Computed values

We ran r2SCAN+rVV10 on Ge2TeSe6 [C2/m] and found that its cell volume V is 443.7 Å³, its number of atoms in the cell is 18 and its volume per atom is 24.65 Å³.
We ran rMS-RPBEl on the zirconium gallium carbide Zr2GaC [R3m] and found that its volume of the unit cell (hexagonal axes) is 204.9 Å³ and its number of atoms in the cell is 12.
We ran DFT-PBEsol on the Y-Cu compound Y3Cu2 [P63/m] and found that its unit cell volume is 230.6 Å³ and its number of atoms in the cell is 10.
We ran DFT-r2SCAN on the La-Zr-Sc-Ga compound La2ZrScGa4 [P4/mmm] and found that its cell volume V is 179.6 Å³ and its number of formula units Z is 1.
We ran DFT-r2SCAN on Ni2MnTeO6 [R3] and found that its unit cell volume (hexagonal axes, 30 atoms) is 320.7 Å³.
When the copper thallium aluminum sulfide Cu2TlAlS4 [I-42m] is calculated with r2SCAN+rVV10, the unit cell volume is 319.0 Å³, the number of atoms in the cell is 16 and the volume per atom is 19.94 Å³.
We ran PET-OMat-S (machine-learned potential) on Ir6Li6Zn2SnGe [Fmm2] and found that its unit cell volume (64 atoms) is 898.8 Å³ and its volume per atom is 14.04 Å³.
We ran PET-OMat-S+D3(BJ) (machine-learned potential) on SbSeS [C2/m] and found that its unit-cell volume (24 atoms) is 580.0 Å³ and its volume per atom is 24.17 Å³.
We ran r2SCAN+rVV10 on the rubidium calcium lanthanum bromide RbCaLaBr6 [P-31c] and found that its unit cell volume (Z = 2) is 699.8 Å³.
When the cesium copper gold sulfide CsCuAuS2 [Cmme] is calculated with r2SCAN+rVV10, the unit cell volume is 495.8 Å³ and the number of atoms in the cell is 20.
We ran DFT (LDA) on the cesium mercury indium chloride CsHgInCl6 [P312] and found that its unit-cell volume (Z = 1) is 287.4 Å³ and its volume per atom is 31.93 Å³.
We ran r2SCAN+D3(BJ) on ScTeCl [Pmmn] and found that its unit-cell volume (Z = 2) is 171.3 Å³.
We ran DFT-PBEsol on the Eu-Pt-Al compound EuPtAl2 [R-3m] and found that its unit cell volume (hexagonal axes) is 249.8 Å³ and its number of atoms in the cell is 12.
We ran r2SCAN+U on SrLaCoSbO6 [Pc] and found that its unit cell volume is 257.0 Å³ and its number of formula units Z is 2.
When La2O2Te [I4/mmm] is calculated with B3LYP, the cell volume is 233.0 Å³ and the number of atoms in the cell is 10.
When Cs2BaThSe4 [P2/m] is calculated with r2SCAN+rVV10, the unit cell volume is 299.0 Å³ and the number of atoms in the cell is 8.
We ran SG4 on the Ba-Hg-Sn compound BaHgSn [P63/mmc] and found that its volume of the unit cell (Z = 2) is 194.3 Å³.
We ran EAM (force field) on CoNi3Al3 [Imm2] (remark: doubtful: it relaxed to a cell whose proportions differ from the given one's by over 8%) and found that its unit-cell volume is 186.9 Å³ and its number of formula units Z is 2.
We ran DFT-PBEsol on CoCr2Se4 [C2/m] and found that its conventional cell volume is 240.7 Å³, its number of atoms in the cell is 14 and its volume per atom is 17.20 Å³.
We ran PBE+D3 on Li3Au [Fm-3m] and found that its volume of the conventional unit cell (Z = 4) is 226.2 Å³.
We ran DFT-r2SCAN on the Hf-Pd-Au compound Hf4PdAu [P4/mmm] and found that its cell volume V (Z = 1) is 118.7 Å³.
When ReMo2S5Te [Cm] is calculated with r2SCAN+D3(BJ), the cell volume V (18 atoms) is 341.9 Å³ and the volume per atom is 19.00 Å³.
We ran MACE-MPA-0 (machine-learned potential) on vanadium disilicide (VSi2) [I4/mmm] and found that its volume of the unit cell is 76.05 Å³, its number of formula units Z is 2 and its volume per atom is 12.68 Å³.
We ran DFT-PBEsol on the Hf-Ti-Ni-W compound HfTiNi3W [R3m] and found that its volume of the conventional unit cell (hexagonal axes, 18 atoms) is 250.4 Å³.
When YScGaAl [F-43m] is calculated with DFT-r2SCAN, the conventional cell volume (Z = 4) is 336.3 Å³.
We ran DFT-PBE on Nb2ReRu [Fm-3m] and found that its volume of the conventional unit cell (Z = 4) is 259.0 Å³.
We ran r2SCAN+rVV10 on the potassium sodium zinc oxide KNaZnO2 [C2/c] and found that its unit-cell volume (Z = 4) is 294.2 Å³.
When palladium monotelluride (PdTe) [Fm-3m] is calculated with DFT-r2SCAN, the volume of the conventional unit cell is 172.9 Å³, the number of atoms in the cell is 8 and the volume per atom is 21.61 Å³.
We ran DFT-r2SCAN on the potassium cobalt oxide KCoO2 [I-42d] and found that its conventional cell volume (Z = 4) is 233.4 Å³.
When the Ti-Pt-Al compound TiPt2Al [P4/mmm] is calculated with rev-vdW-DF2, the unit cell volume is 59.38 Å³ and the number of formula units Z is 1.
When cobalt aluminide (CoAl) [P213] is calculated with DFT-PBEsol, the cell volume V is 93.89 Å³, the number of formula units Z is 4 and the volume per atom is 11.74 Å³.
When Na5AsO4Te [P4/nmm] is calculated with DFT-HSE06, the volume of the conventional unit cell is 443.8 Å³, the number of atoms in the cell is 22 and the volume per atom is 20.17 Å³.